{"formula": "PtIn16Sn15O56", "sg": "R-3m", "xc": "DFT-HSE06", "calculated band gap with spin-orbit coupling [eV]": 1.98}
{"formula": "MnTe5", "sg": "Cmmm", "xc": "r2SCAN+rVV10", "calculated band gap with spin-orbit coupling [eV]": 0.00}
{"formula": "LiRa4Sb3O12", "sg": "Im-3m", "xc": "DFT-HSE06", "calculated band gap with spin-orbit coupling [eV]": 3.24}
{"formula": "AlxGa1−xN (x = 0.117)", "sg": "No. 186", "case": "random solid solution", "xc": "DFT-HSE06", "calculated band gap with spin-orbit coupling [eV]": 3.46, "calculated gap bowing [eV]": 0.19}
{"formula": "scandium bismuth antimonide (Sc4Bi3Sb)", "sg": "No. 13", "xc": "DFT-HSE06", "calculated band gap with spin-orbit coupling [eV]": 0.00}
{"formula": "intermetallic SrPt2SnBi", "sg": "No. 11", "xc": "r2SCAN+rVV10", "calculated band gap with spin-orbit coupling [eV]": 0.00}
{"formula": "InLiSbS4", "sg": "No. 74", "xc": "DFT-HSE06", "calculated band gap with spin-orbit coupling [eV]": 0.00}
{"formula": "yttrium ruthenium iridium boride (YRuIrB2)", "sg": "No. 119", "xc": "DFT-r2SCAN", "calculated band gap with spin-orbit coupling [eV]": 0.00}
{"formula": "intermetallic Sr3Pt7Ag2", "sg": "No. 166", "xc": "DFT-r2SCAN", "calculated band gap with spin-orbit coupling [eV]": 0.00}
{"formula": "sodium cobalt gallium oxide (Na4CoGa3O8)", "sg": "No. 166", "xc": "DFT-HSE06", "calculated band gap with spin-orbit coupling [eV]": 4.31}
{"formula": "(ZnxMg1−x)2PN3 (x = 0.375)", "sg": "No. 36", "case": "random solid solution", "xc": "DFT-HSE06", "calculated band gap with spin-orbit coupling [eV]": 4.66, "least direct gap at the points calculated [eV]": 5.65, "calculated gap bowing [eV]": 0.46}
{"formula": "intermetallic NiPd9Pt2", "sg": "No. 123", "xc": "DFT-r2SCAN", "calculated band gap with spin-orbit coupling [eV]": 0.00}
{"formula": "platinum selenide (PtSe2)", "sg": "No. 63", "xc": "DFT-HSE06", "calculated band gap with spin-orbit coupling [eV]": 0.00, "experiment": "PtSe2 (1T, P-3m1): band gap 0.62 eV (film, bilayer, scanning tunneling spectroscopy)"}
{"formula": "Sn3AsSe6", "sg": "No. 11", "xc": "DFT-HSE06", "calculated band gap with spin-orbit coupling [eV]": 0.00}
{"formula": "intermetallic YPd14Sn", "sg": "No. 123", "xc": "DFT-r2SCAN", "calculated band gap with spin-orbit coupling [eV]": 0.00}
{"formula": "Ag3SbTe4", "sg": "No. 12", "xc": "DFT-HSE06", "calculated band gap with spin-orbit coupling [eV]": 0.00}
{"formula": "calcium lead oxide (Ca12PbO13)", "sg": "No. 87", "xc": "DFT-HSE06", "calculated band gap with spin-orbit coupling [eV]": 2.76, "density [g/cm³]": 4.05, "energy above competing phases [meV/atom]": 32}
{"formula": "GdCmV2O8", "sg": "No. 119", "xc": "DFT-r2SCAN", "calculated band gap with spin-orbit coupling [eV]": 1.83}
{"formula": "intermetallic MgHf5Zn6", "sg": "No. 71", "xc": "DFT-r2SCAN", "calculated band gap with spin-orbit coupling [eV]": 0.00}
{"formula": "Zr3SbSe8", "sg": "No. 166", "xc": "r2SCAN+rVV10", "calculated band gap with spin-orbit coupling [eV]": 0.00}
{"formula": "V4WRh", "sg": "C2/m", "xc": "DFT-r2SCAN", "calculated band gap with spin-orbit coupling [eV]": 0.00}
{"formula": "intermetallic Sc2Au2In", "sg": "No. 127", "xc": "DFT-r2SCAN", "calculated band gap with spin-orbit coupling [eV]": 0.00}
{"formula": "YbSiTe3", "sg": "No. 148", "xc": "r2SCAN+rVV10", "calculated band gap with spin-orbit coupling [eV]": 0.00}
{"formula": "lithium radium bismuth oxide (LiRa4Bi3O12)", "sg": "No. 229", "xc": "DFT-HSE06", "calculated band gap with spin-orbit coupling [eV]": 1.81}